Simulation summary

CoTa (Pm3̄m)
functional: PBEsol
remark: not the ground state
unit-cell volume (2 atoms): 28.21 Å³

Li2O2 (C2/m)
functional: r2SCAN
unit-cell volume: 70.24 Å³
number of formula units Z: 2
volume per atom: 8.780 Å³

ordered Mg₀.₂Zn₀.₈S (Pmn2₁)
functional: r2SCAN
unit cell volume: 390.0 Å³
number of atoms in the cell: 20

C₅H₅NO₃SZn (P2₁/c)
functional: r²SCAN+rVV10
cell volume V (64 atoms): 670.1 Å³

GaLuBr (P3̄m1)
functional: r2SCAN
unit cell volume (6 atoms): 152.9 Å³
volume per atom: 25.49 Å³

Cu₂Ag₇ (P1̄)
functional: MACE-MPA-0 (machine-learned potential)
unit cell volume: 151.3 Å³
number of formula units Z: 1

ordered Sr₀.₅Ca₀.₅Ga₄ (Cmmm)
functional: PBEsol
volume of the unit cell (20 atoms): 401.6 Å³

ScBiS₃ (Pnma)
functional: r²SCAN+rVV10
unit cell volume: 463.8 Å³
number of formula units Z: 4

YS2 (P-1)
functional: PBEsol
volume of the unit cell: 132.8 Å³
number of formula units Z: 2
volume per atom: 22.14 Å³

B2 SiRu
functional: rev-vdW-DF2
cell volume V (2 atoms): 25.13 Å³

MoAg₂S₄ (I4̄2m)
functional: r2SCAN
cell volume V (Z = 2): 350.6 Å³

Hf2Ag5Au3 (Amm2)
functional: HSE06
unit-cell volume: 367.4 Å³
number of formula units Z: 2
volume per atom: 18.37 Å³

Mn₁₂AgSe₁₂At (P1)
functional: HSE06
cell volume V: 692.1 Å³
number of formula units Z: 1

Ti5Se4 (I4/m)
functional: PBEsol
unit cell volume: 315.7 Å³
number of atoms in the cell: 18

low cristobalite (silica)
functional: PBEsol
volume of the conventional unit cell (12 atoms): 177.6 Å³

C₅H₄N₂Se₂ (P2₁/m)
functional: vdW-DF3-opt2
volume of the conventional unit cell (26 atoms): 301.6 Å³

CeTb2YN4 (P2/m)
functional: r2SCAN
unit-cell volume: 121.6 Å³
number of formula units Z: 1

LaNi3Cu2 (P6/mmm)
functional: N12
cell volume V: 86.28 Å³
number of formula units Z: 1

zircon gadolinium vanadate
functional: optB88-vdW
unit cell volume: 333.4 Å³
number of atoms in the cell: 24

Nb₂TaO₃ (P4/mmm)
functional: r2SCAN
unit cell volume: 74.88 Å³
number of formula units Z: 1

Pd2HgIn (P4/mmm)
functional: r2SCAN
cell volume (4 atoms): 69.92 Å³

Au₄La₃Ge₄ (Immm)
functional: r2SCAN
conventional cell volume: 486.9 Å³
number of atoms in the cell: 22

SrPa2O6 (C2/c)
functional: HSE06
unit cell volume (36 atoms): 484.2 Å³

CaMgTe₂Mo₂O₁₂ (P4̄)
functional: rev-vdW-DF2
volume of the unit cell: 247.5 Å³
number of atoms in the cell: 18

half-Heusler SnPtHf
functional: HSE06
unit cell volume (12 atoms): 254.6 Å³

Al2PAs (R3m)
functional: LDA
unit cell volume (hexagonal axes, 12 atoms): 253.6 Å³

Cu₂ThGe₂ (P4/nmm)
functional: r²SCAN+SOC
volume of the conventional unit cell (10 atoms): 175.5 Å³
volume per atom: 17.55 Å³

potassium arsenide (Fm3̄m)
functional: PBEsol
cell volume (Z = 4): 518.3 Å³
volume per atom: 32.39 Å³

TlPbNpCl6 (P-31c)
functional: r²SCAN+U
unit-cell volume: 631.8 Å³
number of atoms in the cell: 18
volume per atom: 35.10 Å³

In6GaSb7 (R3m)
functional: PBEsol
cell volume (hexagonal axes): 1418 Å³
number of atoms in the cell: 42

NiIrFeTa (Pmmm)
functional: PET-OMat-S (machine-learned potential)
volume of the unit cell (Z = 1): 53.86 Å³

Al₃Pt₂Sr₂ (C2/m)
functional: r2SCAN
unit-cell volume (Z = 2): 311.2 Å³